First-principles data

Compound & Symmetry & Theory & Result \\
\hline
GaS & R-3m & r²SCAN+rVV10 & unit cell volume (hexagonal axes) 258.8 Å³; number of formula units Z 6 \\
La8CoPd2 & No. 12 & DFT-r2SCAN & volume of the conventional unit cell (22 atoms) 702.9 Å³ \\
Au & - & SevenNet-0 (machine-learned potential) & unit cell volume 72.58 Å³; number of atoms in the cell 4 \\
Li2TaNbO6 & Pmm2 & SevenNet-l3i5 (machine-learned potential) & cell volume V 129.4 Å³; number of formula units Z 1; volume per atom 12.94 Å³ \\
NaSnF5 & C2/c & DFT-r2SCAN & cell volume V 437.6 Å³; number of formula units Z 4; volume per atom 15.63 Å³ \\
NaTmPb2 & No. 123 & DFT-r2SCAN & volume of the unit cell (8 atoms) 221.8 Å³; volume per atom 27.73 Å³ \\
m-Li2ZrO3 & - & DFT-PBEsol & volume of the unit cell (Z = 4) 240.0 Å³; volume per atom 10.00 Å³ \\
GeSi7 & R3m & BEEF-vdW & unit-cell volume (hexagonal axes) 498.1 Å³; number of atoms in the cell 24 \\
KTeO2Br & No. 11 & DFT-r2SCAN & volume of the unit cell 232.4 Å³; number of formula units Z 2 \\
Ga2GeSe & I-42d & DFT-r2SCAN & cell volume (16 atoms) 380.5 Å³ \\
bcc Na & - & DFT-PBE & volume of the conventional unit cell (2 atoms) 74.63 Å³ \\
Ni14IrCu & Amm2 & DFT-r2SCAN & conventional cell volume 348.8 Å³; number of atoms in the cell 32 \\
Ta2Te2O9 & No. 60 & DFT-r2SCAN & unit-cell volume 694.7 Å³; number of formula units Z 4 \\
HfPt & No. 129 & r²SCAN+SOC & cell volume (Z = 2) 75.31 Å³; volume per atom 18.83 Å³ \\
Mg3ZnSe2S2 & P4/mmm & SevenNet-l3i5 (machine-learned potential) & unit cell volume 152.7 Å³; number of atoms in the cell 8; volume per atom 19.08 Å³ \\
rutile SnO2 & - & DFT-PBE & cell volume 75.46 Å³; number of formula units Z 2 \\